At the r2SCAN+rVV10 level, Rb3U3SnSe8 (space group R-3m, No. 166) shows a degree of transport spin polarisation of 100 %.
At the r2SCAN+U level, CsTl2NpBr8 (space group P2/m, No. 10) shows a degree of transport spin polarisation of 62 %.
At the r2SCAN+rVV10 level, RbNaPa2S5 (space group I4/mcm, No. 140) shows a degree of transport spin polarisation of 91 %.
At the r2SCAN+U+rVV10 level, NaW2O2Cl6 (space group Imm2, No. 44) shows a degree of transport spin polarisation of 20 %.